Simulation summary

According to DFT-LDA, rhombohedral PbGe₂Si₇ (space group R3m, No. 160) has an average DOS within approximately ±0.2 eV of the Fermi level of 0.111 states/eV per atom.

According to SCAN+rVV10, Ru3Al2Si (space group Cmmm) (+4.5% biaxial strain in the (100) plane) has an average DOS within approximately ±0.2 eV of the Fermi level of 0.581 states/eV per atom, a total energy per atom referenced to zero strain of 71.82 meV per atom and an average in-plane stress (σxx + σyy)/2 (tensile > 0) of 18.36 GPa.

At the DFT-LDA level, tetragonal intermetallic CoPdNi₂ (space group P4/mmm, No. 123) shows an average DOS within approximately ±0.2 eV of the Fermi level of 1.485 states/eV per atom, a mean carrier speed at the Fermi energy of 2.464 10⁵ m/s, a spin polarisation near the Fermi level of -75.67 % and a largest local spin magnetic moment μ_spin of 1.711 μ_B.

At the v2-sregTM level, rhombohedral tantalum hemicarbide (space group R-3m, No. 166) shows an average DOS within approximately ±0.2 eV of the Fermi level of 0.617 states/eV per atom and a mean carrier speed at the Fermi energy of 3.704 10⁵ m/s.

At the GGA-PBEsol level, tetragonal tungsten silicide WSi (space group P4/nmm, No. 129) (+2% uniaxial strain along [100]) shows an average DOS within approximately ±0.2 eV of the Fermi level of 0.256 states/eV per atom, a mean carrier speed at the Fermi energy of 4.631 10⁵ m/s, a total energy per atom referenced to zero strain of 4.954 meV per atom and a stress along the uniaxial loading direction (positive for tension) of 5.582 GPa.

At the HSEsol level, Cu5Ga (space group Cmmm) (+2% biaxial strain in the (001) plane) shows an average DOS within approximately ±0.2 eV of the Fermi level of 0.223 states/eV per atom and an average in-plane stress (σxx + σyy)/2 (tensile > 0) of 0.532 GPa.

According to GGA-PBEsol, the (100) surface plane of monoclinic intermetallic Co₂PtNi₃Al₆ (space group P2/m, No. 10) (6.1 Å film) (remark: doubtful) has an average DOS within approximately ±0.2 eV of the Fermi level of 0.541 states/eV per atom.

According to GGA-PBEsol, tetragonal calcium rhodium nickel silicide CaRhNiSi₂ (space group I-4m2, No. 119) (+1.2% uniaxial strain along [110]) has an average DOS within approximately ±0.2 eV of the Fermi level of 0.572 states/eV per atom, a total energy per atom referenced to zero strain of 0.976 meV per atom and a stress along the uniaxial loading direction (positive for tension) of 1.627 GPa.